DFT results

AuAl₂/SiGe (110) was studied in r2SCAN with HSE06 band edges (remark: this method failed its lab check), where its barrier height Φ_Bn equals 0.79 eV and its barrier height Φ_Bp equals 0.25 eV. Within r2SCAN+rVV10 with HSE06 band edges, CoAl(110) on ZnO(11−20) (wurtzite structure) is found to have a barrier height Φ_Bn of 0.10 eV. Within r2SCAN with HSE06 band edges, MgRh/β-Ga₂O₃ (001) (remark: this method failed its lab check) is found to have a barrier height Φ_Bn of -0.16 eV and a barrier height Φ_Bp of 4.34 eV. Experimentally, Al on Al2O3 has a Schottky barrier for electrons of 1.49 eV (film, lower-barrier interface of thin Al-Al2O3-Al sandwich, corrected for Schottky lowering, internal photoemission). the corundum-structured Al₂O₃ (112̄0)–Al (111) interface was studied in r2SCAN+rVV10 with HSE06 band edges, where its barrier height Φ_Bn equals 2.72 eV.